Calculated properties

formula	space group	case	theory	computed band gap [eV]
KNaRuO₄	P2₁/m, no. 11	-	DFT-HSE06	2.63
CaSb	P6₃/mmc, no. 194	+1.5% (0001) biaxial strain	DFT-HSE06	0.00